{"compound": "SrI2 (strontium iodide)", "space_group": "Pnma", "method": "HSE06+D3", "magnetic moment [μB/formula unit]": 0.00}